Computed values

At the r2SCAN level, Ru5Ti4Y in P4/mmm, tetragonal shows an energy above hull of 31 meV/atom, a cohesive energy of 6.14 eV/atom, a states at Fermi level of 0.27 per eV per atom, an unenhanced Sommerfeld coefficient of 6.3 mJ/(mol K²) and a density of 8.48 g/cm³. In the lab, NbSe2 (P63/mmc) shows a heat capacity of 73.52 J/(mol K) (298.15 K). According to r2SCAN+rVV10, 2H-niobium diselenide (NbSe2) in P63/mmc, hexagonal has a heat capacity at constant pressure at 300 K of 71.1 J/(mol K), a specific heat at 300 K of 0.284 J/(g K) and an electrons part of heat capacity of 0.6 J/(mol K).